First-principles data

formula; symmetry; functional; result
antifluorite Li2Te; Fm-3m; PET-OMat-S (machine-learned potential); "conventional cell volume 276.1 Å³; number of atoms in the cell 12; volume per atom 23.00 Å³"
BaAu3Ge; I4mm; r2SCAN; "volume of the unit cell 234.8 Å³; number of formula units Z 2"
trigonal Ba3MgTa2Se9; P-3m1, No. 164; HSE06; "unit cell volume 408.6 Å³; number of formula units Z 1; volume per atom 27.24 Å³"
KHg2; Imma; MACE-MPA-0 (machine-learned potential); "unit cell volume 413.7 Å³; number of formula units Z 4"
tetragonal Zr8Rh; I4/mmm, No. 139; MACE-MPA-0 (machine-learned potential); "unit cell volume (18 atoms) 394.9 Å³; volume per atom 21.94 Å³"
rhombohedral KCd2Hg2As3; R-3m, No. 166; PBEsol; "cell volume V (hexagonal axes) 629.5 Å³; number of atoms in the cell 24"
ZnAlBO4; I-4; r2SCAN; "volume of the unit cell 141.5 Å³; number of atoms in the cell 14; volume per atom 10.11 Å³"
cubic Ca2CdSi; Fm-3m, No. 225; PET-OMat-S (machine-learned potential); "cell volume V 408.2 Å³; number of atoms in the cell 16"
SnGeSb2S5; R3m; rVV10; "volume of the unit cell (hexagonal axes) 677.7 Å³; number of atoms in the cell 27"
orthorhombic Y2Si3; Imm2, No. 44; r2SCAN; cell volume (10 atoms) 214.9 Å³
cubic TiNbVW; F-43m, No. 216; r2SCAN; "conventional cell volume 254.2 Å³; number of atoms in the cell 16"
theta-Al2O3; C2/m, No. 12; r²SCAN+rVV10; "unit-cell volume 186.2 Å³; number of formula units Z 4"